VMg$_4$O$_5$ in I4/m, #87 / r2SCAN+U (remark: without scattering by spins) / BTE-calculated LTC along the a axis at room temperature using r2SCAN+U 33.17 W/mK / b-axis κ$_L$ at room temperature from the phonon BTE with r2SCAN+U 33.17 W/mK / r²SCAN+U Boltzmann transport lattice thermal conductivity κ$_{lat}$ along [001] at room temperature 34.45 W/mK / largest principal value of the r2SCAN+U BTE lattice thermal conductivity tensor at room temperature 34.45 W/mK / average κ$_L$ at room temperature without isotope scattering (r2SCAN+U, phonon BTE) 35.35 W/mK
Ti2V4O9 in P-3c1 / r2SCAN+U (remark: without scattering by spins) / BTE-calculated LTC along the a axis at room temperature using r2SCAN+U 15.51 W/mK / b-axis κ$_L$ at room temperature from the phonon BTE with r2SCAN+U 15.51 W/mK / r²SCAN+U Boltzmann transport lattice thermal conductivity κ$_{lat}$ along [001] at room temperature 14.10 W/mK / largest principal value of the r2SCAN+U BTE lattice thermal conductivity tensor at room temperature 15.51 W/mK / average κ$_L$ at room temperature without isotope scattering (r2SCAN+U, phonon BTE) 15.23 W/mK
Fe$_{14}$O$_{15}$ in P$\bar{1}$, #2 / r2SCAN+U (remark: without scattering by spins) / BTE-calculated LTC along the a axis at room temperature using r2SCAN+U 5.55 W/mK / b-axis κ$_L$ at room temperature from the phonon BTE with r2SCAN+U 5.86 W/mK / r²SCAN+U Boltzmann transport lattice thermal conductivity κ$_{lat}$ along [001] at room temperature 5.67 W/mK / largest principal value of the r2SCAN+U BTE lattice thermal conductivity tensor at room temperature 6.06 W/mK / average κ$_L$ at room temperature without isotope scattering (r2SCAN+U, phonon BTE) 5.70 W/mK